DFT results

Crystal  Space group  Case  Method  Remark  Result
rhombohedral Cu3VTeS3  R3m  -  r2SCAN  -  root mean square atomic displacement (S, ∥ c, 298 K) 0.097 angstrom; rms displacement of S perpendicular to c at 298 K 0.094 angstrom
(LuxGd1−x)2O3 (x = 0.375)  Ia-3  random alloy  r2SCAN  -  enthalpy of formation -3.76 eV/atom
monoclinic Ni3Pt2B2  C2/m  -  r2SCAN  -  enthalpy of formation -0.24 eV/atom
monoclinic In5Cl4F3  C2/m  -  r2SCAN+rVV10  -  average QTAIM atomic volume of In 25.9 Å³; average QTAIM atomic volume of Cl 31.3 Å³; average QTAIM atomic volume of F 14.9 Å³
CaAl2O4  Pnma  -  PBEsol, at the ground state's structure  -  estimated EC − E_5d(Ce³⁺) 0.27 eV
Y2ScZr3N6  C2/m  (010) surface, 14.7 Å film  HISS+SOC  doubtful: it includes the strain energy of another functional's geometry  surface formation energy 2.61 J/m²
tetragonal BaBiSe2F  P4/nmm  electrons  HSE06 + SOC  -  thermopower at 900 K for a doping level of 1e+18 cm⁻³ -245 μV/K; thermopower at 900 K for a doping level of 1e+19 cm⁻³ -303 μV/K; thermopower at 900 K for a doping level of 1e+20 cm⁻³ -171 μV/K; thermopower at 900 K for a doping level of 1e+21 cm⁻³ -65 μV/K
hexagonal Y3Mg3PtGe2  P-62m  -  r2SCAN  -  EFG tensor eigenvalue Vzz for Y -1.70 ×10²¹ V/m²; ηQ(Y) 1; EFG tensor eigenvalue Vzz for Mg 1.14 ×10²¹ V/m²; ηQ(Mg) 0.86; Mg quadrupolar coupling magnitude 5.50 MHz; frequency of the uppermost Mg NQR line 1.49 MHz
monoclinic In2Se5  Cc  at 300 K  r2SCAN+rVV10  -  frequency at 50% cumulative lattice thermal conductivity 29 1/cm; frequency at 90% cumulative lattice thermal conductivity 76 1/cm
rhombohedral SrCu2Al  R3m  -  r2SCAN  -  average QTAIM atomic volume of Sr 22.4 Å³; average QTAIM atomic volume of Cu 22.8 Å³; average QTAIM atomic volume of Al 18.3 Å³
monoclinic Ti2Ta2C3 (001) surface  C2/m  5.2 Å film  HSE06  -  computed electronic band gap 0.00 eV
tetragonal Al2SiTe  I-42d  -  r2SCAN+rVV10  -  percent change in lattice parameter a per 1% change in volume 0.35; Δc/c (%) per 1% ΔV/V 0.31